DD-r2SCANH with spin-orbit coupling gives Lu$_{2}$LiRbS$_{4}$ in No. 166 a difference between the lowest direct and fundamental band gaps (E$_{dir}$ − E$_{g}$) in DD-r2SCANH of 0.99 eV.
DD-r2SCANH with spin-orbit coupling gives K$_{2}$Ge$_{3}$O$_{7}$ in No. 15 a difference between the lowest direct and fundamental band gaps (E$_{dir}$ − E$_{g}$) in DD-r2SCANH of 0.09 eV.
DD-r2SCANH with spin-orbit coupling predicts that ZnLi$_{2}$SiO$_{4}$ in No. 31 has a difference between the lowest direct and fundamental band gaps (E$_{dir}$ − E$_{g}$) in DD-r2SCANH of 0.04 eV.
DD-r2SCANH with spin-orbit coupling predicts that NbCsB$_{2}$O$_{6}$ in No. 8 has a difference between the lowest direct and fundamental band gaps (E$_{dir}$ − E$_{g}$) in DD-r2SCANH of 0.51 eV.
DD-r2SCANH with spin-orbit coupling predicts that LiYS2 in P3m1 has a difference between the lowest direct and fundamental band gaps (E$_{dir}$ − E$_{g}$) in DD-r2SCANH of 0.71 eV.
DD-r2SCANH with spin-orbit coupling predicts that NaAg3O2 in Ibam has a difference between the lowest direct and fundamental band gaps (E$_{dir}$ − E$_{g}$) in DD-r2SCANH of 0.00 eV.